First-principles data

According to DFT (r2SCAN), a film of Ta₅B₆ on In₂AsP (001) has an interface energy of 1.27 J/m².

At the DFT (r2SCAN) level, a film of HfSi₂ on Si (001) shows an interface energy of 1.11 J/m².

At the DFT (r2SCAN) level, GdSi on InGaP2(110) shows an interface energy of -1.02 J/m².

At the DFT (r2SCAN) level, a film of TaIr₃ on GaAs (110) shows an interface energy of 1.25 J/m².

According to DFT (r2SCAN), a film of RhSn₂ on Ga₂AsP (001) has an interface energy of 0.93 J/m².

According to DFT (r2SCAN), Y2C on ZnTe(110) has an interface energy of -0.44 J/m².

At the DFT (r2SCAN) level, a film of Ni₂P on AlN (10-10) shows an interface energy of 1.99 J/m².

According to DFT (r2SCAN), a film of ScAl₃ on InAlP₂ (110) has an interface energy of -0.89 J/m².

According to DFT (r2SCAN), ZrNi3 on Si(111) has an interface energy of -0.18 J/m².

At the DFT (r2SCAN) level, a film of TiB on InGaP₂ (110) shows an interface energy of 1.18 J/m².

At the DFT (r2SCAN) level, a film of Rh on InGaP₂ (001) shows an interface energy of -1.06 J/m².

According to DFT (r2SCAN), Ti5Sn3 on GaN(0001) has an interface energy of -0.78 J/m².

According to DFT (r2SCAN), PtBi on c-BN(110) has an interface energy of 3.42 J/m².

At the DFT (r2SCAN) level, a film of RhSb on β-Ga₂O₃ (001) shows an interface energy of 1.48 J/m².

According to DFT (r2SCAN), a film of Rh₂Sn on 3C-SiC (110) has an interface energy of 1.20 J/m².

At the DFT (r2SCAN) level, a film of MoB on GaAs (110) shows an interface energy of 1.87 J/m².